When Y4ScP5 (space group I4/m) is calculated with r²SCAN (remark: metallic, and in good metals electrons carry most of the heat), the bulk over shear modulus is 1.43, the longitudinal sound speed is 6.52 km/s, the transverse sound speed is 3.92 km/s, the mean sound speed is 4.34 km/s, the Debye temperature is 460 K and the minimum lattice thermal conductivity is 1.0 W/(m K).

When Ba vacancy in BaZnTe2O7 (space group Ama2) is calculated with r²SCAN with HSE06 band edges (remark: further charges may be stable), the transition level above valence band (0/-2) is 0.47 eV and the transition level below conduction band (0/-2) is 3.11 eV.

We ran BEEF-vdW on AgPtY (space group Cmcm, #63) and found that its density of states within about 0.2 eV of the Fermi level is 0.442 states/eV per atom.

We ran HSE06 on TiCuPSe5 (space group P-1, #2) and found that its calculated least direct gap is 0.95 eV and its calculated band gap with spin-orbit coupling is 0.93 eV.

We ran r²SCAN on ZnAg4Y5 (space group P4/mmm, #123) and found that its states at the Fermi level is 0.60 per eV per atom.

When the (131) surface of Cd2BiK3O6 (space group C2/m, #12) is calculated with r²SCAN, the adsorption energy of NH3 on a metal or metalloid ion is -0.53 eV.

We ran r²SCAN on IrPdCuS4 (space group Imma, #74) and found that its field gradient Vzz (Cu) is -0.90 ×10²¹ V/m², its field gradient's asymmetry (Cu) is 0.74, its quadrupole coupling size (Cu) is 4.80 MHz and its highest NQR line (Cu) is 2.61 MHz.

We ran r²SCAN+rVV10+SOC on HgCu2BrCl2I (space group P1, #1) (-0.8% equibiaxial strain in (001)) and found that its calculated band gap is 0.61 eV.

We ran PBEsol+DMFT at 600 K with a fixed double counting, paramagnetic on HfMn (space group Fd-3m) and found that its paramagnet's gap by DMFT is 0.0 eV, its mass enhancement by DMFT is 2.40, its electronic heat capacity coefficient γ by DMFT, per formula unit is 19.1 mJ/(mol K²), its largest instantaneous local moment along one axis by DMFT is 2.58 μB and its paramagnet's largest lasting local moment along one axis by DMFT is 1.60 μB.

When Ta2Fe7 (space group Fmmm) is calculated with r²SCAN, the field gradient Vzz (Ta) is 8.00 ×10²¹ V/m², the field gradient's asymmetry (Ta) is 0.07, the quadrupole coupling size (Ta) is 613 MHz and the highest NQR line (Ta) is 131 MHz.

We ran r²SCAN on Au3Pd4Fe (space group P4/mmm, #123) and found that its log moment slope with log volume is 0.17 and its hydrostatic bulk modulus is 167 GPa.

When Nb3Mn2Al3 (space group Immm) is calculated with r²SCAN, the volume is 15.9 Å³/atom.